Computed values

formula; symmetry; system; theory; remark; result
hafnon (hafnium silicate); -; Si-on-Hf antisite next to O-site N (SiHf–NO); hybrid DFT (HSE06); shallow levels aren't counted; min. stable charge state -3 e
Tl2ZrTe3; P21/m; -; r²SCAN+rVV10; -; "zirconium electric field gradient (Vzz) -1.99 ×10²¹ V/m²; EFG asymmetry (Zr) 0.45; magnitude of the Zr quadrupole coupling constant 8.48 MHz; maximum zirconium nuclear quadrupole resonance (NQR) frequency 2.45 MHz"
Cs2CuI2Br4; I4/mmm; -; r²SCAN+rVV10; -; "minimum copper–bromine bond distance d_min 2.42 Å; smallest iodine–iodine separation d_min 2.75 Å; minimum cesium–bromine bond distance d_min 3.77 Å"
Cu3VO6; Cmc21; at 300 K; DFT (r2SCAN); -; median heat-carrier speed in the least thermally conductive direction 1.8 km/s
Fm-3m aluminum(111) deposited on P63/mmc boron nitride (0001); -; -; r²SCAN+rVV10; this method failed a lab check: work of separation; W_sep 0.338 J m-2
YSc2N3; Immm; -; DFT (r2SCAN); -; energy separation between the two highest valence bands 0.00 eV
half-Heusler MgNiSb; -; Mg-site Ag (AgMg), substitution level 1/8; HSEsol; -; DOS near EF (about ±0.4 eV) 0.362 states/eV per atom
Mg3Se2S; Cc; -; r²SCAN and r²SCAN+rVV10; -; "refractive index for light polarized at θ = 78° from z and φ = 180° from x 2.023; refractive index for polarisation parallel to the b-axis 2.024; refractive index for light polarized at θ = 12° from z and φ = 0° from x 2.024"
Zr5N5O2; C2/m; -; DFT (PBEsol); -; DOS near EF (about ±0.4 eV) 0.130 states/eV per atom
CuGaSi2As4; I-4; -; DD-r²SCANH with spin-orbit coupling; -; difference between the lowest direct and fundamental band gaps (E_dir − Eg) in DD-r2SCANH 0.22 eV
PdAu; Pm-3m; -; DFT (r2SCAN); -; "interband ε2 at 0.5 eV 22; interband ε2 at 0.75 eV 16; interband ε2 at 1 eV 22; interband ε2 at 1.25 eV 27; interband ε2 at 1.5 eV 26; interband ε2 at 2 eV 15"
In0.3125Al0.6875As0.5P0.5/aluminum arsenide heterostructure (substrate: GaAs(001)); -; -; HSE06 + SOC; -; "conduction band lineup (AlAs measured from In0.3125Al0.6875As0.5P0.5) -0.046 eV; valence band lineup (In0.3125Al0.6875As0.5P0.5 measured from AlAs) 0.035 eV; calculated bandgap of In0.3125Al0.6875As0.5P0.5 1.983 eV; calculated bandgap of AlAs 1.971 eV"